Computed values

| compound | space group | case | measured | functional | remark | result |
|---|---|---|---|---|---|---|
| (102)-oriented Cu₃GaS₄ surface | I4̄2m, #121 | - | - | r²SCAN | - | surface energy γ 0.6 J/m2 |
| CrPt₃As₂ | Ibam, #72 | - | - | PET-OMat-S (machine-learned potential) | not the ground state | mean atomic volume 16 Å³/atom |
| CuAgGa2Br8 | C2 | at 4.5 GPa | - | r²SCAN | without LO-TO splitting | highest Γ-point phonon frequency 288 cm^-1 |
| Ca₂InS₄ | P1̄, #2 | - | - | HSE | - | computed Eg^dir 2.71 eV; computed fundamental gap including spin–orbit effects 2.71 eV |
| Ba₅Si₂N₆ | P2₁2₁2₁, #19 | Co_{Si}, at (0.19, 0.63, 0.81), Wyckoff 4a | - | r2SCAN with HSE06 band edges | further charges may be stable | number of unpaired electrons per defect of charge +2 1; number of unpaired electrons per defect of charge -1 4; number of unpaired electrons per defect of charge -2 3 |
| Zr₅Pb₃Te | P6₃/mcm, #193 | V_{Pb}[0], 36-atom supercell, referenced to the pure elements | - | vdW-DF2 | doubtful: it includes the strain energy of another functional's geometry | formation enthalpy 2.0 eV |
| BaMgAuGa₂ | Imm2, #44 | - | - | r²SCAN | - | ρλ figure of merit along the worst transport axis 19.4 ×10⁻¹⁶ Ω m² |
| BiSbTe₃ | P2/m, #10 | - | - | r2SCAN with spin–orbit coupling | The undoped crystal's own electrons and holes change the coefficient by 10 μV/K or more up to 10¹⁹ per cm³ at 300 K, up to 10²⁰ at 600 K and up to 10²⁰ at 900 K, and the second set's often at heavier doping and lower temperature too. Those values hang on the gap, and on giving electrons and holes the same relaxation time. r2SCAN usually makes a gap too narrow. HSE06 gives these bands a gap of 0.12 eV | undoped Seebeck coefficient at room temperature in the density-of-states scattering model -80 uV/K; undoped Seebeck coefficient at 600 K in the density-of-states scattering model -94 uV/K; undoped Seebeck coefficient at 900 K in the density-of-states scattering model -89 uV/K |
| Ba2CuZn2 | C2/m | - | - | r²SCAN | - | σ_abs/V for a small spherical nanoparticle in water at λ = 400–700 nm 37 μm²/μm³; σ_abs/V for a small spherical nanoparticle in water at λ = 700–1350 nm 5.3 μm²/μm³ |
| TaNb5Sb2 | P-4m2 | - | - | r²SCAN | - | imaginary part of the interband dielectric function at 0.5 eV 89; imaginary part of the interband dielectric function at 0.75 eV 56; imaginary part of the interband dielectric function at 1 eV 41; imaginary part of the interband dielectric function at 1.25 eV 36; imaginary part of the interband dielectric function at 1.5 eV 39; imaginary part of the interband dielectric function at 2 eV 27 |
| Cu₃NbSe₄(100) (P4̄3m)/LaOBr(001) (P4/nmm) | - | - | - | r2SCAN+rVV10 | - | shortest interfacial contact distance 2.45 Å |
| BeIn₂Se₄ | I4̄, #82 | - | - | r2SCAN with spin–orbit coupling | - | valence-band ΔSO 0.37 eV; valence-band spin splitting 0.00 meV; valence-band linear Rashba/Dresselhaus spin-splitting coefficient 0.08 eV Å; conduction-band spin splitting 0.00 meV; coefficient α of the linear-in-k spin splitting in the conduction band 0.10 eV Å |
| Ag₂ZnAl | P4/mmm, #123 | - | - | r²SCAN | - | unscreened Drude ħω_p 7.98 eV; ħω of the lowest plasmon 11.95 eV; localized surface plasmon resonance quality factor −ε1/ε2 at 633 nm 0.35; solar-weighted absorptance of an optically thick sample 28 %; visible transmittance T_vis at a film thickness of 10 nm 17 %; energy width ΔE of the hyperbolic window 0.00 eV |
| W₂C | P3̄1m, #162 | - | - | GGA-PBEsol | - | mean density of states in a window of roughly ±0.2 eV centred on EF 0.566 states/eV per atom |
| ScMgHfFe | P4mm, #99 | - | - | r²SCAN | - | D(EF) with spin-orbit interaction 0.46 per eV per atom; atomisation energy per atom including spin-orbit effects 4.12 eV atom⁻¹ |
| Co2Ag2CuNi | C2/m | - | - | r²SCAN | - | total magnetic moment per atom 0.7 μB/atom |
| Zr₂Fe | I4/mcm, #140 | - | - | r²SCAN | - | centroid of the Zr-projected phonon DOS 126 cm^-1; centroid of the Fe-projected phonon DOS 159 cm^-1 |
| zinc-blende Ge₀.₅Si₀.₅ | F4̄3m, #216 | Cr_{Si} | - | r2SCAN with HSE06 band edges | further charges may be stable | full width at half maximum of the emission band at room temperature for hole capture at charge -1 0.20 eV |
| MgIr₂B₂ | Fddd, #70 | - | - | r²SCAN | - | shear modulus G 55.7 GPa; Young's modulus of elasticity 152 GPa; negative ratio of transverse to axial strain 0.36; density ρ 10.4 g/cc; bulk modulus B 172 GPa; elastic anisotropy index Aᵁ 3.0 |
| MnPtCoAl | F-43m | - | - | r2SCAN+rVV10 | - | total magnetic moment per atom 1.3 μB/atom |
| YICl | C2/m | - | - | r2SCAN+rVV10 shifted to the HSE06 gap | - | refractive index extrapolated to infinite wavelength 2.50; ion-clamped dielectric constant 6.27; refractive index at a wavelength of 589 nm 2.41; optical birefringence (λ → ∞) 0.720; refractive-index anisotropy at 589 nm 2.227; direct absorption onset at α = 1 μm⁻¹ 1.35 eV |
| ordered K₂Sr₂As₀.₅P₀.₅Bi | I4mm, #107 | - | - | HSE | without LO-TO splitting | highest Γ-point phonon frequency 190 cm^-1 |
| rhombohedral alite (Ca₃SiO₅) | - | - | density = 3.224 g/cm³ (hexagonal) | r²SCAN | - | ΔE_hull 64 meV atom⁻¹; cohesive energy Ec 6.03 eV atom⁻¹; density ρ 3.05 g/cc |
| Cu2InAlO4 | P2/m | - | - | GW (G0W0@PBEsol) | - | computed Eg^dir 2.352 eV |